Calculated properties

crystal & symmetry & functional & result \\
\hline
3R-InAgO₂ & - & r2SCAN meta-GGA & Ag 4d PDOS per atom integrated over occupied states 9.7; occupied Ag 4d band centre relative to the VBM -2.75 eV; In 5s PDOS per atom integrated over occupied states 0.5; occupied In 5s band centre relative to the VBM -5.53 eV; In 5p PDOS per atom integrated over occupied states 0.7; occupied In 5p band centre relative to the VBM -3.80 eV \\
Ba₃Te₂O₉ & R3̄c & r2SCAN meta-GGA & Ba 5p PDOS per atom integrated over occupied states 5.9; occupied Ba 5p band centre relative to the VBM -10.39 eV; Te 5s PDOS per atom integrated over occupied states 0.7; occupied Te 5s band centre relative to the VBM -8.78 eV; Te 5p PDOS per atom integrated over occupied states 1.3; occupied Te 5p band centre relative to the VBM -4.69 eV \\
Sn₄La₃Ca₂ & P2₁/c & r2SCAN meta-GGA & Sn 5p PDOS per atom integrated over occupied states 3.2; occupied Sn 5p band centre relative to E_F -1.79 eV \\
Y2InN & Cmcm & r2SCAN meta-GGA & Y 4d PDOS per atom integrated over occupied states 1.8; occupied Y 4d band centre relative to E_F -2.47 eV; In 5s PDOS per atom integrated over occupied states 1.1; occupied In 5s band centre relative to E_F -6.00 eV; In 5p PDOS per atom integrated over occupied states 2.2; occupied In 5p band centre relative to E_F -2.47 eV \\
SnPt₅Ge & P4/mmm & r2SCAN meta-GGA & Pt 5d PDOS per atom integrated over occupied states 9.1; occupied Pt 5d band centre relative to E_F -3.50 eV; Sn 5s PDOS per atom integrated over occupied states 1.4; occupied Sn 5s band centre relative to E_F -8.47 eV; Sn 5p PDOS per atom integrated over occupied states 2.5; occupied Sn 5p band centre relative to E_F -5.33 eV \\
InNi₄Mg₃ & P4/mmm & r2SCAN meta-GGA & Ni 3d PDOS per atom integrated over occupied states 9.1; occupied Ni 3d band centre relative to E_F -1.81 eV; In 5s PDOS per atom integrated over occupied states 1.4; occupied In 5s band centre relative to E_F -6.62 eV; In 5p PDOS per atom integrated over occupied states 3.1; occupied In 5p band centre relative to E_F -3.51 eV \\
Hf4AuZnN2 & P-6m2 & r2SCAN meta-GGA & N 2p PDOS per atom integrated over occupied states 4.1; occupied N 2p band centre relative to E_F -5.68 eV \\
CaMnGa3 & I-4m2 & r2SCAN meta-GGA & Mn 3d PDOS per atom integrated over occupied states 5.5; occupied Mn 3d band centre relative to E_F -3.20 eV; Ga 4s PDOS per atom integrated over occupied states 1.1; occupied Ga 4s band centre relative to E_F -6.97 eV; Ga 4p PDOS per atom integrated over occupied states 2.6; occupied Ga 4p band centre relative to E_F -3.03 eV \\
PuLa₂Cs₃Se₆ & C2/m & r2SCAN+rVV10 & Pu 5f PDOS per atom integrated over occupied states 5.3; occupied Pu 5f band centre relative to the VBM -0.58 eV; Se 4p PDOS per atom integrated over occupied states 4.8; occupied Se 4p band centre relative to the VBM -2.09 eV \\
Au₂NiLa₂ & C2/m & r2SCAN meta-GGA & La 5d PDOS per atom integrated over occupied states 2.2; occupied La 5d band centre relative to E_F -2.42 eV; La 4f PDOS per atom integrated over occupied states 0.2; occupied La 4f band centre relative to E_F -2.16 eV; Ni 3d PDOS per atom integrated over occupied states 8.9; occupied Ni 3d band centre relative to E_F -1.58 eV \\
GaBiGeO₅ & C2/c & r2SCAN meta-GGA & O 2p PDOS per atom integrated over occupied states 5.0; occupied O 2p band centre relative to the VBM -2.61 eV \\
Cr₂MnTe₆ & C2/m & r2SCAN+rVV10 & Te 5p PDOS per atom integrated over occupied states 4.3; occupied Te 5p band centre relative to E_F -2.63 eV \\
AlIrSi & Amm2 & r2SCAN meta-GGA & Ir 5d PDOS per atom integrated over occupied states 8.1; occupied Ir 5d band centre relative to E_F -3.84 eV; Al 3p PDOS per atom integrated over occupied states 2.0; occupied Al 3p band centre relative to E_F -5.03 eV; Si 3p PDOS per atom integrated over occupied states 2.8; occupied Si 3p band centre relative to E_F -4.62 eV \\
Ga₈CoLu₂ & P4/mmm & r2SCAN meta-GGA & Ga 4s PDOS per atom integrated over occupied states 1.0; occupied Ga 4s band centre relative to E_F -6.65 eV; Ga 4p PDOS per atom integrated over occupied states 2.0; occupied Ga 4p band centre relative to E_F -3.85 eV \\
RhNiMg & Imma & r2SCAN meta-GGA & Ni 3d PDOS per atom integrated over occupied states 8.9; occupied Ni 3d band centre relative to E_F -1.87 eV; Rh 4d PDOS per atom integrated over occupied states 8.6; occupied Rh 4d band centre relative to E_F -2.65 eV \\
SnLaBa & I4/mmm & r2SCAN meta-GGA & Sn 5s PDOS per atom integrated over occupied states 1.5; occupied Sn 5s band centre relative to E_F -6.54 eV; Sn 5p PDOS per atom integrated over occupied states 3.7; occupied Sn 5p band centre relative to E_F -1.15 eV \\
MnHo₆Te₂ & P6̄2m & r2SCAN+rVV10 & Ho 5d PDOS per atom integrated over occupied states 2.2; occupied Ho 5d band centre relative to E_F -1.73 eV; Mn 3d PDOS per atom integrated over occupied states 5.6; occupied Mn 3d band centre relative to E_F -2.72 eV; Te 5s PDOS per atom integrated over occupied states 1.6; occupied Te 5s band centre relative to E_F -12.73 eV \\
CoZrGe & P6̄2m & r2SCAN meta-GGA & Ge 4p PDOS per atom integrated over occupied states 3.2; occupied Ge 4p band centre relative to E_F -3.48 eV \\
C₁₃H₇Cl₃O₂ & P1̄ & r2SCAN+rVV10 & C 2p PDOS per atom integrated over occupied states 2.7; occupied C 2p band centre relative to the VBM -4.68 eV; H 1s PDOS per atom integrated over occupied states 0.7; occupied H 1s band centre relative to the VBM -5.50 eV; O 2p PDOS per atom integrated over occupied states 4.5; occupied O 2p band centre relative to the VBM -4.05 eV \\
GaNa₃Se₃ & P2₁/c & r2SCAN+rVV10 & Ga 4s PDOS per atom integrated over occupied states 1.0; occupied Ga 4s band centre relative to the VBM -6.78 eV; Ga 4p PDOS per atom integrated over occupied states 1.9; Se 4p PDOS per atom integrated over occupied states 4.9; occupied Se 4p band centre relative to the VBM -1.28 eV \\
Fe₈Mn & I4/mmm & r2SCAN meta-GGA & Mn 3d PDOS per atom integrated over occupied states 5.5; occupied Mn 3d band centre relative to E_F -3.81 eV; Fe 3d PDOS per atom integrated over occupied states 6.8; occupied Fe 3d band centre relative to E_F -2.57 eV \\
Zn₅MnO₁₀B₂ & Pmc2₁ & r2SCAN+U & Zn 3d PDOS per atom integrated over occupied states 9.9; occupied Zn 3d band centre relative to E_F -4.92 eV; Mn 3d PDOS per atom integrated over occupied states 4.8; occupied Mn 3d band centre relative to E_F -5.11 eV; B 2p PDOS per atom integrated over occupied states 1.0; occupied B 2p band centre relative to E_F -5.75 eV \\
La5Rh2O12 & C2/m & r2SCAN meta-GGA & O 2p PDOS per atom integrated over occupied states 4.8; occupied O 2p band centre relative to the VBM -2.66 eV \\
Zn₂Tl₂RbF₇ & I4/mmm & r2SCAN meta-GGA & Rb 4p PDOS per atom integrated over occupied states 6.0; occupied Rb 4p band centre relative to the VBM -8.00 eV; Tl 6s PDOS per atom integrated over occupied states 1.8; occupied Tl 6s band centre relative to the VBM -2.13 eV; Tl 6p PDOS per atom integrated over occupied states 0.5; occupied Tl 6p band centre relative to the VBM -3.00 eV \\